First-principles data

r2SCAN predicts that amorphous zirconium lanthanum oxynitride (La/(Zr+La) = 0.1, N/(N+O) = 0.5) (remark: a learned potential made the glass) has a static dielectric constant of 30.090.